{"formula": "AlY₄LiSi₂", "sg": "I4/mcm, No. 140", "xc": "DFT (PBEsol)", "mean energy of a set of vacancies [eV]": 2.10}
{"formula": "Na2Be2F7", "sg": "C2/m", "xc": "DFT (r2SCAN)", "magnetisation [T]": 0.082}
{"formula": "LaAgAl", "sg": "Imm2", "xc": "DFT (r2SCAN)", "states at the Fermi level per eV per atom of its element (La 5d)": 0.90, "states at the Fermi level per eV per atom of its element (La 4f)": 0.068, "states at the Fermi level per eV per atom of its element (Ag 4d)": 0.044, "states at the Fermi level per eV per atom of its element (Al 3p)": 0.34}
{"formula": "I-42d SiO2(100) on Imma Zn2SnO4(010) [spinel (110)]", "xc": "r2SCAN+rVV10", "shortest distance across [Å]": 1.61}
{"formula": "Ti₂ZrNb₃N₆", "sg": "P4/mmm, No. 123", "xc": "DFT (PBEsol)", "energy of formation [eV/atom]": -1.53}
{"formula": "Mn₂Ti₃SnP₆O₂₄", "sg": "R3, No. 146", "xc": "hybrid DFT (HSE06)", "remark": "the magnetic order is undecided", "largest atomic moment [μB]": 4.37, "magnetisation [T]": 0.21}
{"formula": "Ag2CrF6", "sg": "P-1", "xc": "hybrid DFT (HSE06)", "calculated band gap [eV]": 1.45}
{"formula": "Fe9Si", "sg": "R-3m", "case": "(11-26) surface", "xc": "DFT (r2SCAN)", "work function [eV]": 3.98}
{"formula": "Bi₃YO₆", "sg": "Ia3̄, No. 206", "xc": "hybrid DFT (HSE06)", "calculated least direct gap [eV]": 3.66}
{"formula": "ordered In₀.₂₅Al₀.₇₅P₀.₇₅Sb₀.₂₅", "sg": "Pmm2, No. 25", "case": "+3% biaxial strain in the (001) plane", "xc": "hybrid DFT (HSE06)", "volume [Å³/atom]": 24.4}
{"formula": "SrTeO₃", "sg": "P2₁/c, No. 14", "case": "electrons", "xc": "HSE06 + SOC", "Seebeck coefficient at 300 K (doping 1e+18 per cm³) [μV/K]": -566, "Seebeck coefficient at 300 K (doping 1e+19 per cm³) [μV/K]": -368, "Seebeck coefficient at 300 K (doping 1e+20 per cm³) [μV/K]": -177, "Seebeck coefficient at 300 K (doping 1e+21 per cm³) [μV/K]": -39}
{"formula": "BaZnSn", "sg": "P63/mmc", "xc": "PBEsol + SOC", "highest phonon energy [meV]": 22}